Simulation summary

r2SCAN predicts that cubic LiVCoGa (space group F-43m) has a unit cell volume (Z = 4) of 184.8 Å³.
PET-OMat-S (machine-learned potential) gives cubic HfNiGe (space group F-43m) a unit cell volume (12 atoms) of 199.9 Å³.
r²SCAN+rVV10 gives orthorhombic CoBr2 (space group Pnnm) a unit cell volume (Z = 2) of 139.3 Å³ and a volume per atom of 23.21 Å³.
r2SCAN predicts that CuIn2AsTe2 (space group I-4m2) has a unit cell volume (12 atoms) of 356.6 Å³.
PBEsol predicts that tetragonal Y5Sn3 (space group I4/mcm) has a unit cell volume (32 atoms) of 863.7 Å³.
r²SCAN+rVV10 gives monoclinic ZnBe2Te3 (space group Cc) a unit cell volume (Z = 4) of 580.6 Å³ and a volume per atom of 24.19 Å³.
r2SCAN predicts that tetragonal InGaAl2P4 (space group P-4m2) has a unit cell volume of 173.0 Å³ and a number of formula units Z of 1.
r²SCAN+D4 gives orthorhombic Li2RbPSe2S2 (space group Fmm2) a unit cell volume of 762.8 Å³, a number of formula units Z of 4 and a volume per atom of 23.84 Å³.
SevenNet-0 (machine-learned potential) gives NaMgAsO4 (space group I-4) a unit cell volume (Z = 2) of 222.4 Å³ and a volume per atom of 15.89 Å³.
PBEsol predicts that cubic NiRh3Al8 (space group Pm-3m) has a unit cell volume of 192.5 Å³ and a number of formula units Z of 1.
r²SCAN+U predicts that monoclinic Na3VSiO4(BO3) (space group P2_1/m) has a unit cell volume (Z = 2) of 301.1 Å³.
r2SCAN gives LiCaCu2As2 (space group P-3m1) a unit cell volume of 100.8 Å³, a number of atoms in the cell of 6 and a volume per atom of 16.80 Å³.
r2SCAN predicts that tetragonal Na2FeOS (space group P4/mmm) has a unit cell volume of 76.00 Å³ and a number of formula units Z of 1.
r²SCAN+rVV10 predicts that Na4AuSb2 (space group R-3m) has a unit cell volume (hexagonal axes, Z = 3) of 640.5 Å³.
SG4 gives cubic Ta6SnAu (space group Pm-3) a unit cell volume (8 atoms) of 142.6 Å³.
r2SCAN predicts that orthorhombic CaPbAl4O8 (space group Imm2) has a unit cell volume of 359.8 Å³ and a number of atoms in the cell of 28.
r²SCAN+U predicts that monoclinic SrGe2VO6 (space group C2) has a unit cell volume (Z = 2) of 265.6 Å³.
r2SCAN gives cubic Mg2CuAg (space group Fm-3m) a unit cell volume (16 atoms) of 266.6 Å³ and a volume per atom of 16.66 Å³.
PBE gives rhombohedral K4MgSb2 (space group R-3m) a unit cell volume (hexagonal axes, 21 atoms) of 975.5 Å³.
PBEsol predicts that ZnO (space group F-43m) has a unit cell volume of 94.25 Å³ and a number of atoms in the cell of 8.
SevenNet-l3i5 (machine-learned potential) gives orthorhombic CdGeAs2 (space group Pmn2_1) a unit cell volume (8 atoms) of 213.7 Å³.
HSE06+D3 gives rhombohedral La2SnBr2 (space group R-3m) a unit cell volume (hexagonal axes) of 544.0 Å³ and a number of formula units Z of 3.
PBEsol predicts that tetragonal InAuO (space group P-42m) has a unit cell volume (12 atoms) of 235.8 Å³.
MACE-MPA-0 (machine-learned potential) gives MnFePtNi5 (space group P4/mmm) a unit cell volume (Z = 1) of 96.06 Å³ and a volume per atom of 12.01 Å³.